Calculations on Ba2IrN2 (I4/mmm) with r2SCAN yield a shear modulus G of 29.3 GPa, a tensile modulus of 76.0 GPa, a Poisson's ratio (μ) of 0.30, a mass per unit volume of 7.28 g/cm³, a bulk modulus of 62.4 GPa and a universal anisotropy index A^U of 0.75.
Calculations on NiRhNbO6 (P4_2nm) with r2SCAN+U yield a shear modulus G of 86.8 GPa, a tensile modulus of 227 GPa, a Poisson's ratio (μ) of 0.31, a mass per unit volume of 6.00 g/cm³, a bulk modulus of 195 GPa and a universal anisotropy index A^U of 1.6.